| Crystal | Symmetry | Theory | Result |
|---|---|---|---|
| hetaerolite (zinc manganese oxide) | - | r2SCAN+U+rVV10 | unit cell volume (28 atoms) 300.2 Å³; volume per atom 10.72 Å³ |
| tetragonal calcium dicarbide | - | GGA-PBEsol | unit cell volume (6 atoms) 92.84 Å³ |
| MgV2Si21O48 | C2 | r2SCAN+rVV10 | unit cell volume (Z = 2) 1820 Å³ |
| Sn5SSe5Te4 | P3m1 | PBE+D3(BJ) | unit cell volume (15 atoms) 403.9 Å³ |
| La$_4$RuGe$_3$ | Pmm2, #25 | r²SCAN | unit cell volume 209.0 Å³; number of atoms in the cell 8 |
| Ba$_2$ZnPb | Fm$\bar{3}$m, #225 | r2SCAN+rVV10 | unit cell volume (16 atoms) 581.9 Å³; volume per atom 36.37 Å³ |
| Mg3ZnO4 | P3m1 | GGA-PBEsol | unit cell volume (8 atoms) 95.10 Å³ |
| MoNb4N5 | P-6m2 | LDA | unit cell volume (Z = 1) 103.5 Å³; volume per atom 10.35 Å³ |
| Lu$_4$C$_3$ | Pm$\bar{3}$m, #221 | r²SCAN | unit cell volume (7 atoms) 115.6 Å³ |
| MgNi$_2$Al | P4/mmm, #123 | r²SCAN | unit cell volume 50.93 Å³; number of formula units Z 1 |
| Hg$_3$ZnS$_2$Se$_2$ | P3m1, #156 | LAK | unit cell volume 220.2 Å³; number of atoms in the cell 8 |
| W$_5$Nb | P4/mmm, #123 | PET-MAD-S 1.6 (machine-learned potential) | unit cell volume (Z = 1) 97.73 Å³ |
| CaC2-type gadolinium dicarbide | - | MACE-MPA-0 (a learned potential that was trained on PBE), at its own relaxed structure and not DFT's | unit cell volume (Z = 2) 87.36 Å³ |
| Mg2CdZnO4 | Pmmm | MACE-MPA-0+D3(BJ) (machine-learned potential) | unit cell volume 85.11 Å³; number of atoms in the cell 8; volume per atom 10.64 Å³ |
| Ag2SnSe2Te | Cmc21 | r²SCAN | unit cell volume (24 atoms) 714.4 Å³ |
| CaSnTe$_2$ | P4/mmm, #123 | HSE | unit cell volume (Z = 1) 129.7 Å³ |